CuPt2O3(1 1 -2) slab in P2/m, No. 10 by PET-MAD -> MLIP molecular adsorption energy of H2O (MLIP-relaxed structures) -1.21 eV